DFT results

* YZr5Zn6 (space group Immm): r2SCAN meta-GGA ρλ along the worst axis 25.9 ×10⁻¹⁶ Ω m²
* EuHCl (space group P4/nmm): r2SCAN meta-GGA absolute value of eQV_zz/h at the hydrogen nucleus 0.0011 MHz, highest pure quadrupole resonance frequency of hydrogen 0.0008 MHz, EFG tensor eigenvalue V_zz for Cl -1.12 ×10²¹ V/m², EFG asymmetry parameter η at the Cl site 0.00, absolute value of eQV_zz/h at the chlorine nucleus 2.21 MHz, highest pure quadrupole resonance frequency of chlorine 1.11 MHz